[HSEsol] RbKHgTe2 (#119): net magnetic moment = 0.00 μB per formula unit
[r2SCAN meta-GGA] NaTa2C3 (#164): net magnetic moment = 0.00 μB per formula unit
[r2SCAN+rVV10] AgFeCl3 (#20): net magnetic moment = 0.00 μB per formula unit
[r2SCAN meta-GGA] trigonal BaSi2: net magnetic moment = 0.00 μB per formula unit
[r2SCAN meta-GGA] Fe3Pt13 (#38): net magnetic moment = 15.15 μB per formula unit
[r2SCAN meta-GGA] Pr2Mn4GeSiC2 (Amm2) (remark: 4f moments left out): net magnetic moment = 0.00 μB per formula unit
[r2SCAN meta-GGA] NpAsTe (P4/nmm) (remark: other calculations of this phase find no net moment): net magnetic moment = 3.55 μB per formula unit
[r2SCAN+rVV10] Rb2NiBr6 (#139): net magnetic moment = 0.00 μB per formula unit
[r2SCAN meta-GGA] hexagonal La2O3 (#164): net magnetic moment = 0.00 μB per formula unit
[r2SCAN+U] Gd2CuO4 (I4/mmm) (remark: in its own antiferromagnetic order): net magnetic moment = 0.00 μB per formula unit
[r2SCAN meta-GGA] Hf3Ni4Sb4 (#121): net magnetic moment = 0.00 μB per formula unit
[r2SCAN+U] W7MoSi16O48 (C2) (remark: the magnetic order is undecided): net magnetic moment = 16.00 μB per formula unit